Calculated properties

Li2Fe11Pd3N4 (space group Pmmm, no. 47)
functional: r2SCAN
remark: the magnetic order is undecided
magnetic moment: 1.59 μB/atom

NiFe(1 0 0) surface (space group Pmmn, no. 59), thickness t = 7.5 Å
functional: LDA
magnetic moment: 1.62 μB/atom

NiSO4 (nickel sulfate) (space group Cmcm, no. 63)
functional: r²SCAN+U
magnetic moment: 0.00 μB/atom

TlIrTe2 (space group P-3m1, no. 164)
functional: r²SCAN+rVV10
magnetic moment: 0.00 μB/atom